Computed values

Formula; Symmetry; Functional; Result
LiNbO3-type zinc metastannate; R3c, rhombohedral; Boltzmann equation in r2SCAN; "Wigner coherence term as a fraction of the total lattice thermal conductivity at 300 K (r2SCAN, Boltzmann transport) 5.23 %; ratio of the largest to the smallest principal lattice thermal conductivity at 300 K calculated with r2SCAN 1.16; lattice thermal conductivity along the least conductive direction at 300 K (r2SCAN) 7.49 W/(m K); mean relative phonon linewidth at 300 K (r2SCAN) 2.3 %; average lattice thermal conductivity at 300 K from the Boltzmann transport equation with r2SCAN 7.88 W/(m K)"
brownmillerite dicalcium aluminate; -; Boltzmann equation in r2SCAN; "Wigner coherence term as a fraction of the total lattice thermal conductivity at 300 K (r2SCAN, Boltzmann transport) 16.33 %; max/min LTC anisotropy at 300 K (DFT-r2SCAN + BTE) 1.34; r2SCAN BTE phonon thermal conductivity κph in the direction of poorest heat conduction at 300 K 4.62 W/(m K); average phonon linewidth-to-frequency ratio at 300 K from the Boltzmann transport equation with r2SCAN 3.42 %; κl,avg at T = 300 K (r²SCAN) 5.4 W/(m K)"
OsAsS; Pbca, orthorhombic; Boltzmann equation in r2SCAN+rVV10; "Wigner coherence term as a fraction of the total lattice thermal conductivity at 300 K (r2SCAN, Boltzmann transport) 0.34 %; max/min LTC anisotropy at 300 K (DFT-r2SCAN + BTE) 1.15; r2SCAN BTE phonon thermal conductivity κph in the direction of poorest heat conduction at 300 K 27.82 W/(m K); average phonon linewidth-to-frequency ratio at 300 K from the Boltzmann transport equation with r2SCAN 0.26 %; r²SCAN+rVV10 κl,avg at T = 300 K 29.8 W/(m K)"